Calculated properties

When C4H15N5O5S [P-1, triclinic] is calculated with r2SCAN+rVV10, the effective hole mass along a direction 20 degrees from the crystallographic b axis is 11 m_e, the hole effective mass at 22° from the normal to the bc plane is 15 m_e and the effective mass of holes at 19° to the c-axis is 44 m_e.
When SrRhZnSn2 [P4/nmm] is calculated with DFT-r2SCAN, the 11 component of the elastic stiffness tensor in Voigt notation is 106 GPa, the 12 component of the elastic stiffness tensor in Voigt notation is 39.2 GPa, the 13 component of the elastic stiffness tensor in Voigt notation is 63.5 GPa, the 33 component of the elastic stiffness tensor in Voigt notation is 111 GPa, the 44 component of the elastic stiffness tensor in Voigt notation is 17.9 GPa and the 66 component of the elastic stiffness tensor in Voigt notation is 22.0 GPa.
When BaCu2O4 [I41/a] is calculated with DFT-r2SCAN, the crystallographic density Dx is 5.87 g/cc, the energy above the lowest-energy combination of other phases is 42 meV/atom and the cohesive energy Ec is 4.43 eV/atom.
We ran DFT-r2SCAN on a (100) slab of tetragonal barium titanate [P4mm, tetragonal] (outermost layer BaO, subsurface TiO2 and, on the other side, outermost layer TiO2, subsurface BaO) and found that its γ_avg is 1.13 J/m^2, its energy of occupied surface states above the valence band maximum is 0.74 eV and its tensile surface stress averaged over both faces and all in-plane directions is 2.0 N/m.
When samarium iridium boride (SmIr3B) [Pm-3m, cubic] (+1.5% isotropic strain within the (001) plane) is calculated with DFT-r2SCAN (remark: doubtful: the cells may be in different spin or electronic states, so their differences needn't come from the stated change), the magnetization M is 1.00 μB per atom.
We ran r2SCAN+U on wolframite nickel tungstate and found that its relative change in cell parameter a (%) for a relative volume change of 1% is 0.41, its Δb/b (%) per 1% ΔV/V is 0.33 and its relative change in cell parameter c (%) for a relative volume change of 1% is 0.27.
We ran r2SCAN with HSE06 band edges on the silicon self-interstitial in tricadmium silicate [P4/nmm, tetragonal] (growth conditions giving the lowest defect formation energy) (remark: further charges may be stable) and found that its formation energy E_f of the defect with charge +1 for a Fermi level at the top of the valence band is 2.31 eV and its formation energy E_f of the defect with charge 0 for a Fermi level at the top of the valence band is 4.81 eV.
We ran r2SCAN+rVV10 on rhombohedral Pt3Te4(0001) on top of monoclinic HfO2(10-1) (remark: this method failed a lab check: work of separation) and found that its interfacial work of separation is 0.51 J/m^2.
We ran DFT-r2SCAN on the Zr-Ni-Au-Al compound Zr3NiAu2Al3 [P-62m, hexagonal] and found that its number of 3p electrons per aluminum atom in filled states is 2.5 and its normalized first moment of the occupied Al 3p projected density of states about EF is -3.24 eV.
When Mg on Na's site in NaBa4Sb3O12 [Im-3m] (in the growth that favours it most) is calculated with r2SCAN with HSE06 band edges (remark: further charges may be stable), the formation energy E_f of the defect with charge +1 for a Fermi level at the top of the valence band is -2.67 eV and the formation energy E_f of the defect with charge 0 for a Fermi level at the top of the valence band is 0.91 eV.
We ran DFT-r2SCAN on the V-Cr-Co-Al compound V2CrCo6Al3 [Immm, orthorhombic] and found that its magnetization M is 0.58 μB per atom.
We ran r2SCAN+rVV10 on face-centered cubic Au(100) on top of tetragonal BaWO4(001) (remark: this method failed a lab check: work of separation) and found that its interfacial work of separation is 0.534 J/m^2.
When the Hf-Ta-Sn compound HfTa6Sn6 [P6/mmm, hexagonal] is calculated with DFT-r2SCAN, the absolute value of the nuclear quadrupole coupling constant of tantalum is 2727 MHz and the highest NQR transition frequency for Ta is 545 MHz.
When Fe3ZnSb12 [R-3] is calculated with DFT-r2SCAN, the number of 3d electrons per iron atom in filled states is 7.0, the normalized first moment of the occupied Fe 3d projected density of states about EF is -2.11 eV, the number of 3d electrons per zinc atom in filled states is 9.9, the normalized first moment of the occupied Zn 3d projected density of states about EF is -7.69 eV, the number of 5s electrons per antimony atom in filled states is 1.7 and the normalized first moment of the occupied Sb 5s projected density of states about EF is -9.43 eV.
When the La-Y-Sc compound La4YSc [Cmmm, orthorhombic] is calculated with DFT-r2SCAN, the cohesive energy Ec is 3.94 eV/atom and the crystallographic density Dx is 5.43 g/cc.
We ran r2SCAN+rVV10 on lanthanum aluminum chromium selenide (La3AlCrSe7) [P1, triclinic] and found that its phonon free energy Fph(50 K) is 26 meV/atom, its phonon free energy Fph(100 K) is 21 meV/atom, its phonon free energy Fph(200 K) is -2 meV/atom, its phonon free energy Fph(298 K) is -37 meV/atom, its phonon free energy Fph(600 K) is -185 meV/atom and its phonon free energy Fph(1000 K) is -442 meV/atom.